Computed values

When tetragonal Sc₂Sb₂SeS (P4mm) is calculated with DFT (PBEsol), the cell volume is 130.4 Å³, the number of formula units Z is 1 and the volume per atom is 21.74 Å³.